r2SCAN run on Si5C6 (R-3c), temperature: 300 finished: c-axis lattice thermal conductivity at 300 K from the Boltzmann transport equation with r2SCAN = 139.58 W/(m·K)
r²SCAN+rVV10 run on AlSiS₃ (R3̄), temperature: 300 finished: c-axis lattice thermal conductivity at 300 K from the Boltzmann transport equation with r2SCAN = 2.69 W/(m·K)